CuKRb2Cs2Sb2 (R-3m) | HSE06 | unit cell volume (hexagonal axes) 1003 Å³ | number of atoms in the cell 24
Y4GaCBi (Cmcm) | r²SCAN | unit cell volume 716.2 Å³ | number of atoms in the cell 28
GaIn4P3As2 (R3m) | MACE-MPA-0 (machine-learned potential) | unit cell volume (hexagonal axes) 803.4 Å³ | number of formula units Z 3
rock-salt magnesium telluride | PBE | unit cell volume (Z = 4) 213.1 Å³ | volume per atom 26.63 Å³
Pd5LaCs2As2 (Cmcm) | r²SCAN | unit cell volume 1007 Å³ | number of formula units Z 4
CuPt3Ba2Si4 (P-4m2) | r²SCAN | unit cell volume (10 atoms) 195.4 Å³
Ir2CeSi2 (I4/mmm) | PBEsol | unit cell volume (10 atoms) 165.1 Å³
CuInAl4O8 (F-43m) | MACE-MPA-0 (machine-learned potential) | unit cell volume 573.7 Å³ | number of formula units Z 4 | volume per atom 10.24 Å³
FeCo (Pm-3m) | PET-OMat-S (machine-learned potential) | unit cell volume (2 atoms) 22.96 Å³
PtNi3In4 (R3) | PET-OMat-S (machine-learned potential) | unit cell volume (hexagonal axes) 401.9 Å³ | number of atoms in the cell 24
PbZn2S3 (P-3m1) | MACE-MPA-0 (machine-learned potential) | unit cell volume 118.0 Å³ | number of atoms in the cell 6
Pb2AuCs3Ge2 (Pmmn) | r2SCAN+rVV10 | unit cell volume (16 atoms) 621.0 Å³
Al2Ag2La (I4/mmm) | r²SCAN | unit cell volume 215.1 Å³ | number of atoms in the cell 10 | volume per atom 21.51 Å³
bcc columbium | PET-OMat-S (machine-learned potential) | unit cell volume 36.59 Å³ | number of atoms in the cell 2
Ga2Tl2Se3Te (R3m) | LDA | unit cell volume (hexagonal axes) 667.4 Å³ | number of formula units Z 3
Nb2SrBa3O9 (P-3m1) | PBE | unit cell volume (Z = 1) 242.3 Å³
InHg2Y2 (P4/mbm) | r²SCAN | unit cell volume 254.5 Å³ | number of formula units Z 2
cuprous phosphate (I-42m) | r²SCAN | unit cell volume 178.4 Å³ | number of atoms in the cell 16 | volume per atom 11.15 Å³
Al2FeV4O (P-3m1) | GAM | unit cell volume 97.92 Å³ | number of formula units Z 1
CaTi2Ir3 (P4/mmm) | PBEsol | unit cell volume (Z = 1) 97.12 Å³
ZrPb3F10 (Pmmm) | LDA | unit cell volume 186.2 Å³ | number of atoms in the cell 14
Cu2Lu (I4/mmm) | r²SCAN | unit cell volume (Z = 2) 97.62 Å³
Y2S2Se (C2/m) | PBEsol | unit cell volume (20 atoms) 521.7 Å³
manganese diselenide (R-3m) | r2SCAN+rVV10 | unit cell volume (hexagonal axes, Z = 3) 193.4 Å³